Computed values

Crystal, Symmetry, Case, Theory, Remark, Result
La2PtAl, Amm2, -, r²SCAN, -, interband imaginary permittivity ε″ at 3 eV 8.0; interband imaginary permittivity ε″ at 5 eV 6.6
ScGe, Cmcm, -, r²SCAN, -, rigidity modulus 64 GPa; Young modulus 157 GPa
Li2Ba6Pb3P12O40, P-1, -, r²SCAN, -, energy above hull (E_hull) 0.0 meV/atom; cohesion energy 5.49 eV per atom; volumetric mass density 4.53 g/cm^3; formation energy per atom including spin-orbit coupling -2.647 eV per atom
C34H26, P-1, -, r²SCAN+rVV10, -, electron effective mass at 15° from the b axis 1.5 mₑ; electron mass 20° off the ab-plane normal 5.0 mₑ; electron effective mass at 24° from the a axis 33 mₑ
ferroelectric orthorhombic HfO2, -, pair made of a silicon-on-hafnium substitution and an yttrium-on-hafnium substitution (Si_Hf–Y_Hf), HSE06, the host may rearrange around Si_Hf–Y_Hf(+1), magnetic moment (q = +1) 2 Bohr magnetons
W3O8, Cmmm, -, r²SCAN+U, -, J_s 0.18 T; spin polarization at E_F 85 %
BaHCl, P4/nmm, -, r²SCAN, -, elastic constant C11 66.2 GPa; elastic constant C12 20.9 GPa; elastic constant C13 26.0 GPa; elastic constant C33 47.4 GPa; elastic constant C44 19.9 GPa; elastic constant C66 22.7 GPa
Cr2FeAl, F-43m, "neutral Cr vacancy (next to 4 Cr and 4 Fe), 32-atom cell", PBEsol, doubtful, DOS within ~0.4 eV of E_F 0.924 states/eV per atom; spin polarization near the Fermi level -47.73 %; total spin moment per cell 13.44 Bohr magnetons; maximum spin magnetic moment on a single atom 1.742 Bohr magnetons
Ge3SbSe6, P2_1/m, -, r²SCAN+rVV10, -, Drude plasma energy ħΩ_p 1.32 eV; root-mean-square Fermi velocity 2.92 ×10⁵ m/s; ρλ 92.0 ×10⁻¹⁶ Ω m²; minimum plasma frequency 0.35 eV; Drude plasma energy (maximum over directions) 2.11 eV; ρλ product along the best axis 36.1 ×10⁻¹⁶ Ω m²
PuBr3-type NdBr3, -, -, mTASK, "doubtful: differences from other cells or methods may come from unequal k-meshes, smearings or other settings", m_h* (harmonic average over directions) 0.706 mₑ
PtNiFeTa, Pmmm, -, r²SCAN, -, size of the spin moment per tantalum atom with spin-orbit interaction included 0.24 Bohr magnetons; size of the spin moment per iron atom with spin-orbit interaction included 2.41 Bohr magnetons
TaAu, Pmmn, -, rMS-RPBEl, -, DOS within ~0.2 eV of E_F 0.476 states/eV per atom; mean Fermi velocity ⟨v_F⟩ 4.333 10⁵ m/s
(NH4)2CrO4, C2/m, -, r²SCAN+rVV10, -, oxygen 2p occupation number per atom 4.8; band center ε_2p − E_VBM of occupied O states -1.70 eV
C15H18O3, C2, -, r²SCAN+rVV10, -, "m*_h,b 2.0 mₑ; hole effective mass at 13° from the a axis 31 mₑ"
AlGaN2 (10-10) contacted by NbIr3, -, -, r²SCAN, -, specific interface energy γ_i 2.20 J/m2
K2MnCl4·2H2O, I-42m, -, HSE06, -, computed smallest direct gap 5.05 eV